We ran HSE06+SOC on holes in SrTi(BO3)2 (space group R-3) and found that its highest power factor over relaxation time (300 K) is 21 ×10¹⁰ W/(m K² s), its highest power factor over relaxation time (600 K) is 31 ×10¹⁰ W/(m K² s) and its highest power factor over relaxation time (900 K) is 30 ×10¹⁰ W/(m K² s). When the Y-Mg-Au-In compound Y3MgAu3In2 (space group Amm2) is calculated with r2SCAN meta-GGA, the mean Bader basin volume (Y) is 16.3 Å³, the mean Bader basin volume (Mg) is 7.0 Å³, the mean Bader basin volume (Au) is 33.1 Å³ and the mean Bader basin volume (In) is 24.5 Å³. We ran r2SCAN meta-GGA on the V-Ni-Zn compound VNiZn (space group I4mm) and found that its interband ε2 (3 eV) is 18 and its interband ε2 (5 eV) is 7.1. We ran r²SCAN with HSE06 band edges on bismuth substituting for indium in c-In2O3 (Wyckoff 24d, x = 0.28, y = 0, z = 0.25) (remark: further charges may be stable) and found that its emission width at 300 K (hole capture at charge +1) is 0.56 eV. We ran r2SCAN meta-GGA on the (100) surface of Co3NiPt4 (space group P4/mmm) and found that its surface energy is 2.16 J/m². We ran vdW-DF-cx on a neutral vacancy on the tellurium sublattice (site 1 of 4) in ordered Hf0.5Zr0.5SeTe (space group Pm) (24-atom simulation cell, with respect to the elemental phases) (remark: doubtful: it includes the strain energy of another functional's geometry) and found that its formation energy is 3.33 eV. We ran r2SCAN meta-GGA on AgCoS2 (space group P63/mmc) and found that its energy above hull is 0.0 meV/atom, its cohesive energy is 3.78 eV/atom and its density is 5.59 g/cm³. When Ir3Hf on amorphous HfSiO4 is calculated with r²SCAN with HSE06 band edges (remark: a learned potential made the glass; doubtful), the hole barrier is 4.372 eV. We ran r²SCAN+SOC on manganese tantalum oxide (MnTaO4) (space group C2/m) and found that its magnetic anisotropy constant is 0.62 MJ/m³ and its magnetic anisotropy energy is 0.30 meV per magnetic atom. We ran r2SCAN meta-GGA on cesium manganese nitride (CsMnN2) (space group Cmce) and found that its largest spin moment within a sphere is 1.10 μB. We ran r2SCAN meta-GGA on the Sr-Rh-Zn-Ga compound SrRhZnGa (space group R3m) and found that its states at the Fermi level per eV per atom of its element (Sr 4d) is 0.36, its states at the Fermi level per eV per atom of its element (Rh 4d) is 0.43, its states at the Fermi level per eV per atom of its element (Zn 3d) is 0.011, its states at the Fermi level per eV per atom of its element (Ga 4s) is 0.035 and its states at the Fermi level per eV per atom of its element (Ga 4p) is 0.56. When B33 HfNi (space group Cmcm) is calculated with r2SCAN meta-GGA, the electron phonon coupling lambda is 0.37, the three lowest branches share of lambda is 52 %, the superconducting temperature is 0.00 K, the superconducting temperature anisotropic is 0.18 K, the Sommerfeld coefficient with phonon enhancement is 3.4 mJ/(K² mol of formula units) and the states of both spins at Fermi level is 0.53 per eV per atom.